DFT results

According to r2SCAN, NdPdAg4As2 (#11) (remark: 4f moments left out) has a total moment μ_tot of 0.00 μB per formula unit.
At the LDA level, K3CrF6 (#225) shows a total moment μ_tot of 3.0 μB per formula unit.
At the r²SCAN+D4 level, UO3 (#221) shows a total moment μ_tot of 0.00 μB per formula unit.
At the r2SCAN level, Nb2C (Pnma) shows a total moment μ_tot of 0.00 μB per formula unit.
At the r²SCAN+U level, Mg6CoO8 (#225) shows a total moment μ_tot of 0.00 μB per formula unit.
According to r2SCAN, Zr2Nb5C2 (#129) has a total moment μ_tot of 0.00 μB per formula unit.
At the LDA level, Mn2Fe2N (#123) shows a total moment μ_tot of 9.07 μB per formula unit.
According to r2SCAN, LuV2B6 (#191) has a total moment μ_tot of 0.00 μB per formula unit.
According to PBE, Sc2Mg7Ti2Ni3 (#123) has a total moment μ_tot of 0.00 μB per formula unit.
At the PBEsol level, AgEuHfWO6 (#216) (remark: another spin order may be lower) shows a total moment μ_tot of 6.79 μB per formula unit.
According to r2SCAN, Zr2OsPd2Hg2 (I4/mmm) has a total moment μ_tot of 0.00 μB per formula unit.
At the PBE level, Mn4Co8AlSi3 (#166) (remark: another spin order may be lower) shows a total moment μ_tot of 19.01 μB per formula unit.